DFT results

Within r²SCAN, Cs3VSe4 (I-43m) is found to have a (S²σ)_max for electron doping along the highest-PF axis (CRTA, τ = 10 fs, T = 600 K) of 17.8 μW/(cm K²), a doping-optimized p-type power factor along the most favorable axis at 600 K for a 10 fs scattering time of 13.2 μW/(cm K²), an electron conductivity effective mass at n = 10²¹ cm⁻³ and 600 K of 2.27 m0, a hole conductivity effective mass at p = 10²¹ cm⁻³ and 600 K of 4.51 m0, a Fermi surface complexity factor at an electron concentration of 10²¹ cm⁻³ and 600 K of 0.8 and a Fermi surface complexity factor at a hole concentration of 10²¹ cm⁻³ and 600 K of 0.5.